DFT results

At the PBE+U level, ordered Zn0.5Cd0.5S (space group P-4m2) shows a volume of the unit cell (4 atoms) of 90.81 Å³ and a volume per atom of 22.70 Å³.
According to DFT-PBEsol, In2GaAlP3Sb (space group Pmm2) has a conventional cell volume of 197.5 Å³ and a number of formula units Z of 1.
According to rVV10, C4H16Cl6N2Pt (space group Immm) has a unit-cell volume of 767.6 Å³ and a number of formula units Z of 2.
According to DFT-HSE06, CaBi2O4 (space group C2/m) has a unit cell volume of 245.2 Å³ and a number of atoms in the cell of 14.
According to DFT-r2SCAN, ZnPbBiSb (space group Cc) has a unit cell volume of 551.4 Å³ and a number of formula units Z of 4.
According to r2SCAN+U, NdCrTeO6 (space group P-31c) has a cell volume of 234.9 Å³ and a number of atoms in the cell of 18.
According to PET-OMAD-S+D3(BJ) (machine-learned potential), ordered Mg0.25Cd0.75Te (space group R3m) has a volume of the conventional unit cell (hexagonal axes, 24 atoms) of 785.6 Å³.
According to DFT-HSE06, In2SSe2 (space group Imm2) has a unit-cell volume of 294.4 Å³, a number of formula units Z of 2 and a volume per atom of 29.44 Å³.